Simulation summary

Mn₄TaV₃ (Pmmm, no. 47) was studied in r²SCAN, where its energy above the convex hull equals 57 meV/atom, its cohesive energy Ec equals 4.50 eV per atom, its total DOS at the Fermi energy equals 0.58 per eV per atom, its γ_band equals 10.88 mJ/(mol K²), its calculated density equals 8.45 g/cc and its E_form (SOC) equals -0.147 eV per atom.